DFT results

InAlCl6 in C2, +1% biaxial strain parallel to (001), zero out-of-plane strain by PET-MAD-S 1.6+D3(BJ) (machine-learned potential) => energy relative to the unstrained cell 1.211 meV/atom, mean in-plane stress, positive in tension 0.786 GPa
WMo3Se8 in P-6m2, +1.5% axial strain in the [11-20] direction by GFN1-xTB (tight binding) (remark: doubtful: it relaxed to a cell whose proportions differ from the given one's by over 8%) => energy relative to the unstrained cell 1.758 meV/atom, uniaxial stress, positive in tension 1.884 GPa
rock-salt strontia in Fm-3m, -1.6% axial strain in the [111] direction by rev-vdW-DF2 => energy relative to the unstrained cell 1.917 meV/atom, uniaxial stress, positive in tension -2.155 GPa
Ag2ZnSnTe4 in I-4, +0.75% biaxial strain in the (001) plane by r2SCAN+SOC => energy relative to the unstrained cell 0.478 meV/atom, mean in-plane stress, positive in tension 0.314 GPa
Au2InGa2 in P6_3/mmc, ε = +3% along [0001], all other strain components zero by CHGNet 0.3.0 (machine-learned potential) => energy relative to the unstrained cell 3.410 meV/atom, uniaxial stress, positive in tension 1.510 GPa